Calculated properties

PET-OMat-S (machine-learned potential) predicts that rhombohedral AuTaN2 (R-3m) has a unit cell volume (hexagonal axes) of 163.2 Å³ and a number of formula units Z of 3.

DFT-r2SCAN predicts that tetragonal Mg2CoH5 (magnesium cobalt hydride) (P4/nmm) has a unit-cell volume (16 atoms) of 126.7 Å³.

r²SCAN+rVV10 gives monoclinic In2SeS (C2) a unit cell volume of 769.0 Å³, a number of formula units Z of 8 and a volume per atom of 24.03 Å³.

PET-MAD-S 1.6 (machine-learned potential) predicts that monoclinic GaAlPSb (Cm) has a unit cell volume (16 atoms) of 391.9 Å³.

r²SCAN+rVV10 gives monoclinic Cu2Sn3SiN4 (Pm) a unit cell volume of 1532 Å³ and a number of atoms in the cell of 80.

r²SCAN+rVV10 predicts that C18H38N4O8 (P-1) has a unit cell volume of 524.3 Å³ and a number of formula units Z of 1.

DFT-r2SCAN predicts that rhombohedral Ba3Sc4O9 (R-3) has a cell volume V (hexagonal axes) of 691.2 Å³ and a number of atoms in the cell of 48.

optB88-vdW predicts that rhombohedral ZnSb2Te (R3m) has a cell volume (hexagonal axes) of 385.9 Å³ and a number of atoms in the cell of 12.

DFT-r2SCAN gives Y2NiP (Amm2) a conventional cell volume of 162.5 Å³ and a number of formula units Z of 2.

DFT-PBE gives cubic NaPF6 (sodium hexafluorophosphate) (Fm-3m) a unit cell volume of 501.6 Å³ and a number of formula units Z of 4.

PBE+D3 gives tetragonal Cd2SeS (P-4m2) a unit-cell volume of 108.2 Å³ and a number of formula units Z of 1.

r²SCAN+SOC predicts that tetragonal YZr2N3 (I4/mmm) has a unit cell volume (Z = 2) of 153.6 Å³.